Cu2MgSiSe4 (space group Pmn21) by DFT (r2SCAN) => energy of the nonpolar reference structure relative to the polar phase 226 meV/atom
Bi3SbS6 (space group Cmc21) by r2SCAN+rVV10 => energy of the nonpolar reference structure relative to the polar phase 121 meV/atom
monoclinic RuPS (space group P21, no. 4) by DFT (r2SCAN) => energy of the nonpolar reference structure relative to the polar phase 482 meV/atom